{"formula": "monoclinic CsMg2Cl5", "sg": "C2, monoclinic", "xc": "PBEsol", "mean electronic relative permittivity": 2.463, "long-wavelength refractive index (mean over directions)": 1.569}
{"formula": "C15 MgCu2(100) on tetragonal Ba4Sb2O(001)", "xc": "r²SCAN+rVV10 with HSE06 band edges", "remark": "this method failed a lab check: a barrier's change between two metals on one substrate", "electron barrier [eV]": 0.03, "hole barrier [eV]": 0.93}
{"formula": "KSeO4", "sg": "P-1", "xc": "PBEsol", "electron effective mass [electron masses]": 1.39}
{"formula": "Ca3Ce2ThN6", "sg": "C2/m", "xc": "r2SCAN", "nearest neighbours (Ce–N) [Å]": 2.40, "nearest neighbours (Th–N) [Å]": 2.46, "nearest neighbours (Ca–N) [Å]": 2.55}
{"formula": "orthorhombic Ag3Te2", "sg": "Ibam, orthorhombic", "xc": "HSE06", "calculated band gap [eV]": 0.00}
{"formula": "trigonal Ti3Fe8Al", "sg": "P3m1, trigonal", "xc": "PBEsol+DMFT", "largest lasting moment of a d shell in the paramagnet [μB]": 0.911, "largest instantaneous moment of a d shell [μB]": 2.000}
{"formula": "monoclinic La4SbP2Se", "sg": "P2/m, monoclinic", "xc": "r²SCAN+rVV10", "unscreened plasma energy of free electrons [eV]": 3.18, "least unscreened plasma energy over polarisations [eV]": 3.10, "lowest plasmon [eV]": 0.96, "width of clear window above plasmon [eV]": 0.15, "sunlight absorbed by an opaque piece [%]": 67, "daylight through a 10 nm film [%]": 50}
{"formula": "Sr3Ir4Zn4", "sg": "I-43m", "xc": "r2SCAN", "remark": "metallic, and in good metals electrons carry most of the heat", "bulk over shear modulus": 2.03, "longitudinal sound speed [km/s]": 4.10, "transverse sound speed [km/s]": 2.23, "mean sound speed [km/s]": 2.49, "Debye temperature [K]": 268, "minimum lattice thermal conductivity [W/(m K)]": 0.62}
{"formula": "trigonal CaIr2P2", "sg": "P3_221, trigonal", "case": "P-site Si (SiP)", "xc": "r²SCAN with HSE06 band edges", "transition level above valence band (0/-1) [eV]": 0.01, "transition level below conduction band (0/-1) [eV]": 0.72}
{"formula": "monoclinic Sr3Mg2Ag4", "sg": "C2/m, monoclinic", "xc": "r2SCAN", "interband ε2 (3 eV)": 3.1, "interband ε2 (5 eV)": 2.6}
{"formula": "rhombohedral Zr6IrZn", "sg": "R-3, rhombohedral", "xc": "r2SCAN", "nearest neighbours (Zr–Zr) [Å]": 2.70, "nearest neighbours (Zr–Ir) [Å]": 2.82, "nearest neighbours (Zr–Zn) [Å]": 3.02}
{"formula": "monoclinic K3Er2TmO6", "sg": "C2/m, monoclinic", "xc": "r2SCAN", "electron density of states mass [m_e]": 1.5, "effective density of conduction states at 300 K [per cm³]": 4.5e+19, "distance to the next conduction band [eV]": 0.78}
{"formula": "triclinic PdSBrCl", "sg": "P-1, triclinic", "xc": "r²SCAN+rVV10", "electron mass (at 13° from [1−10]) [m_e]": 0.55, "electron mass (at 6° from c) [m_e]": 1.6, "electron mass (at 26° from a) [m_e]": 8.6}
{"formula": "tetragonal SrCu2AlSe4", "sg": "I-42m, tetragonal", "xc": "r2SCAN", "mean Bader charge (Sr) [e]": 1.54, "mean Bader charge (Cu) [e]": 0.49, "mean Bader charge (Al) [e]": 2.23, "mean Bader charge (Se) [e]": -1.19}
{"formula": "tetragonal Ba2PtAgN", "sg": "P4/mmm, tetragonal", "xc": "r²SCAN+rVV10", "field gradient Vzz (Ba) [×10²¹ V/m²]": -20.8, "field gradient's asymmetry (Ba)": 0.17, "quadrupole coupling size (Ba) [MHz]": 119, "highest NQR line (Ba) [MHz]": 59.7, "field gradient Vzz (Ag) [×10²¹ V/m²]": -4.73, "field gradient's asymmetry (Ag)": 0.00}
{"formula": "LiInW2O8", "sg": "C2/c", "case": "at 300 K", "xc": "r2SCAN", "frequency below which heat is carried (50%) [cm-1]": 55, "frequency below which heat is carried (90%) [cm-1]": 240}
{"formula": "Ca2SnS3", "sg": "P-3m1", "xc": "r2SCAN", "electron Frohlich coupling": 1.87, "electron polaron binding [meV]": 53, "electron polaron mass [m_e]": 0.55, "hole Frohlich coupling": 2.12, "hole polaron binding [meV]": 60, "hole polaron mass [m_e]": 0.73}
{"formula": "amorphous Si4O5N2", "case": "F on O's site, mean over sites", "xc": "HSE06", "remark": "this method missed its lab check in oxides; a learned potential made the glass; HSE06 spreads holes too much in silica; only 3 of 6 sites gave a value; often inside a band", "vertical level above valence band (charge 0 to -1) [eV]": 5.47, "vertical level below conduction band (charge 0 to -1) [eV]": -0.11}
{"formula": "monoclinic KOsOF4", "sg": "C2/m, monoclinic", "xc": "r2SCAN", "electron density of states mass [m_e]": 14, "effective density of conduction states at 300 K [per cm³]": 1.3e+21, "distance to the next conduction band of its spin [eV]": 0.11, "hole mass [m_e]": 0.71, "hole density of states mass [m_e]": 7.0, "effective density of valence states at 300 K [per cm³]": 4.6e+20}
{"formula": "hexagonal K6WAs4", "sg": "P6_3mc, hexagonal", "xc": "r²SCAN+rVV10", "calculated band gap [eV]": 1.09}
{"formula": "orthorhombic Y4Bi3As", "sg": "Cmmm, orthorhombic", "xc": "r²SCAN+rVV10", "absorption of a small sphere in water (400 to 700 nm) [μm²/μm³]": 11, "absorption of a small sphere in water (700 to 1350 nm) [μm²/μm³]": 4.6}
{"formula": "AgAlO2", "sg": "Pna21", "case": "interstitial Ag, in equilibrium with the phases into which the crystal would decompose", "xc": "r²SCAN with HSE06 band edges", "formation energy with Fermi level at valence band top (charge 0) [eV]": 2.79}
{"formula": "Heusler Co2MnSi", "sg": "Fm-3m, cubic", "case": "vanadium dissolved at low concentration", "xc": "r2SCAN", "remark": "it replaces Mn; with a chemical potential of -1.0 eV for the replaced atom", "heat of solution from its element [eV]": -1.19}
{"formula": "orthorhombic MgHg2S3", "sg": "Imm2, orthorhombic", "xc": "r²SCAN+rVV10 and r²SCAN", "electron Frohlich coupling": 0.706, "electron polaron binding [meV]": 19, "electron polaron mass [m_e]": 0.15, "hole Frohlich coupling": 1.51, "hole polaron binding [meV]": 41, "hole polaron mass [m_e]": 0.74}